MoZrS₄ (space group No. 65) | GFN1-xTB (tight binding) (remark: doubtful: it relaxed to a cell whose proportions differ from the given one's by over 8%) | unit cell volume 252.5 Å³ | number of formula units Z 2 | volume per atom 21.04 Å³
MgCdZn₅Se₇ (space group No. 160) | hybrid DFT (HSE06) | unit cell volume (hexagonal axes, 42 atoms) 1024 Å³
Zr₂Mo₃Ni (space group No. 166) | SevenNet-l3i5 (machine-learned potential) | unit cell volume (hexagonal axes, Z = 3) 314.1 Å³
HAsS₃ (space group No. 148) | PBE+D3 | unit cell volume (hexagonal axes) 505.9 Å³ | number of atoms in the cell 30 | volume per atom 16.86 Å³
LiGaSeS (space group No. 24) | SevenNet-l3i5 (machine-learned potential) | unit cell volume 354.9 Å³ | number of atoms in the cell 16
Ti₂Ni₉Al (space group No. 123) | DFT (r2SCAN) | unit cell volume (Z = 1) 134.6 Å³
CsGeI3 (space group R3m) | DFT (LDA) | unit cell volume (hexagonal axes, 15 atoms) 575.1 Å³
Ga₅PAs₃Sb (space group No. 44) | SevenNet-0 (machine-learned potential) | unit cell volume 483.3 Å³ | number of formula units Z 2 | volume per atom 24.16 Å³
HfZrOCl₂ (space group No. 156) | r2SCAN+rVV10 | unit cell volume 89.05 Å³ | number of formula units Z 1 | volume per atom 17.81 Å³
chalcopyrite AgAlS₂ | hybrid DFT (HSE06) | unit cell volume (16 atoms) 342.4 Å³
LiCa₂PtN₂ (space group No. 47) | r2SCAN+rVV10 | unit cell volume 96.90 Å³ | number of atoms in the cell 6
InAlSe₃ (space group No. 160) | SevenNet-l3i5+D3(BJ) (machine-learned potential) | unit cell volume (hexagonal axes, 15 atoms) 379.5 Å³
Cu₃Ir (space group No. 139) | HSEsol | unit cell volume (Z = 2) 96.84 Å³ | volume per atom 12.10 Å³
KLaSiSe2S2 (space group P21) | DFT (r2SCAN) | unit cell volume (Z = 2) 394.1 Å³
Ba2TiSnO6 (space group P4/mmm) | DFT-PBE | unit cell volume (Z = 1) 138.0 Å³
Cs₂TiF₆ (space group No. 225) | SCAN | unit cell volume 720.5 Å³ | number of formula units Z 4
Ca₄GeTeSeS₃ (space group No. 129) | r2SCAN+rVV10 | unit cell volume (20 atoms) 486.0 Å³ | volume per atom 24.30 Å³
cubic BAs (space group No. 216) | DFT-PBE | unit cell volume 112.0 Å³ | number of atoms in the cell 8
CuCd₂GaTe₄ (space group No. 121) | r2SCAN+rVV10 | unit cell volume (Z = 2) 489.4 Å³
BiSbSeTe₂ (space group No. 10) | r2SCAN+D3(BJ) | unit cell volume 319.6 Å³ | number of formula units Z 2 | volume per atom 31.96 Å³
GaAl₄Sb₅ (space group No. 119) | DFT (r2SCAN) | unit cell volume 588.4 Å³ | number of atoms in the cell 20
Na₅Mn₂₄O₄₈ (space group No. 83) | r2SCAN+U | unit cell volume (77 atoms) 830.1 Å³
CuTi₂O₂(PO₄)₂ (space group No. 14) | r2SCAN+U | unit cell volume 352.5 Å³ | number of formula units Z 2 | volume per atom 11.75 Å³
NiAu₄In (space group No. 123) | DFT (LDA) | unit cell volume 97.13 Å³ | number of atoms in the cell 6 | volume per atom 16.19 Å³
Al₆P₃AsSb₂ (space group No. 156) | GAM | unit cell volume 290.1 Å³ | number of formula units Z 1
Sn₆Se₂TeS₃ (space group No. 5) | DFT (r2SCAN) (remark: doubtful: the cells may differ in a second way, such as a distortion that only some of them made, so their differences needn't come from the stated change) | unit cell volume 659.6 Å³ | number of formula units Z 2
MgHfNi2 (space group Immm) | HISS | unit cell volume (Z = 2) 117.0 Å³
1T-PdSe₂ | PET-OMAD-S (machine-learned potential) | unit cell volume 57.08 Å³ | number of atoms in the cell 3 | volume per atom 19.03 Å³
α-CdP₂ | DFT (r2SCAN) | unit cell volume 280.8 Å³ | number of formula units Z 4
L10 NiFe (space group P4/mmm) | DFT-PBEsol | unit cell volume 21.52 Å³ | number of formula units Z 1
antifluorite Ca₂Si | BLYP+D3(BJ) | unit cell volume (12 atoms) 345.4 Å³
Se (space group No. 148) | PET-OMat-S+D3(BJ) (machine-learned potential) | unit cell volume (hexagonal axes, 18 atoms) 465.9 Å³